Computed values

With HISS+SOC, we obtain for the (010) surface of YScTe3 in P21/m (6.3 Å film) a surface ionization potential (IP) of 5.56 eV.
Calculations on MnGa4O8 in C2/m with r²SCAN yield a K<sub>0</sub> of 169 GPa.
Calculations on BaCaSnCl<sub>6</sub> in P-31c with r2SCAN+rVV10 yield a Ca quadrupolar coupling magnitude of 0.246 MHz, a frequency of the uppermost Ca NQR line of 0.053 MHz, a V<sub>zz</sub>(Sn) of 1.52 ×10²¹ V/m², a η<sub>Q</sub>(Sn) of 0.00, a V<sub>zz</sub>(Cl) of -4.70 ×10²¹ V/m² and a η<sub>Q</sub>(Cl) of 0.89.
Calculations on As<sub>2</sub>S<sub>5</sub> in Fdd2 with r2SCAN+rVV10 yield a K<sub>0</sub> of 15 GPa.
With PBEsol, we obtain for a film, in (110) orientation, of Co<sub>3</sub>Pt<sub>2</sub>Al (film thickness ca. 8 Å, Miller indices {110} referred to the underlying tetragonal lattice) a cell length a of 3.802 angstrom, a unit cell dimension b of 10.23 angstrom, a mean nearest-neighbour distance of 2.457 angstrom and a thickness between the outermost atoms of 6.216 angstrom.
Calculations on a film, in (0001) orientation, of CoNi<sub>3</sub>Cu<sub>2</sub> (approx. thickness 12 Å, Pt instead of the outermost Ni) with r²SCAN yield a work function of 5.49 eV.
With r²SCAN, we obtain for Li<sub>2</sub>MnUSe<sub>4</sub> in P2/m a m<sub>e</sub>* of 4.40 m₀.
Calculations on Ti3O3N2 in Cm with r²SCAN yield a highest electromechanical coupling k² in the thickness-shear mode of 0.4 %, a highest e<sub>31</sub>,f under substrate clamping of 0.55 C/m² and a largest piezoelectric energy harvesting (PEH) figure of merit of 1.4 GPa.
With r2SCAN+rVV10, we obtain for a neutral vacant tin site (Va<sub>Sn</sub>) in Sr<sub>5</sub>Sn<sub>2</sub>As<sub>6</sub> in Pbam (tin-rich environment) (remark: ends as As on Sn's site beside a vacancy of As) a net magnetic moment change Δμ of 0.0 Bohr magnetons.
With rev-vdW-DF2, we obtain for 1T-GeS<sub>2</sub> a net spin moment of 0.00 Bohr magnetons per atom.
With r2SCAN+rVV10, we obtain for SrTiO<sub>3</sub>(110) with a Pd<sub>5</sub>B<sub>2</sub>(100) overlayer (remark: this method failed a lab check: work of separation) a work per unit area to separate the interface into two free surfaces of 1.26 J m⁻².
With r²SCAN, we obtain for Sr<sub>2</sub>Pt<sub>4</sub>AuSb<sub>3</sub> in P-4m2 a real permittivity ε′ at 633 nm of 2.7 and an imaginary permittivity ε″ at 633 nm of 16.